First-principles data

r2SCAN+rVV10 gives WSbBi [C2/m, no. 12] a volume of the unit cell of 305.7 Å³ and a number of formula units Z of 4.